Computed values

Compound; Space group; Method; Result
Zn22Ce3; I4_1/amd; DFT-r2SCAN; conventional cell volume (100 atoms) 1631 Å³
1T-palladium diselenide; -; r2SCAN+rVV10; conventional cell volume (3 atoms) 59.78 Å³
PbSnCu4Se6; Cm; HSEsol+SOC; "conventional cell volume 553.6 Å³; number of formula units Z 2"
titanium trichloride; P6_322; DFT-PBE; "conventional cell volume 179.5 Å³; number of formula units Z 2"
Hf2Mo2C3N; R3m; PET-MAD-S 1.6 (machine-learned potential); conventional cell volume (hexagonal axes, Z = 3) 267.9 Å³
WCrO4; Cmmm; r2SCANh; "conventional cell volume (24 atoms) 250.1 Å³; volume per atom 10.42 Å³"
Fe2KF7; Cmc2_1; r2SCAN+U; "conventional cell volume (Z = 4) 586.4 Å³; volume per atom 14.66 Å³"
WSnSe5; P1; r2SCAN+rVV10; "conventional cell volume 1391 Å³; number of atoms in the cell 56; volume per atom 24.84 Å³"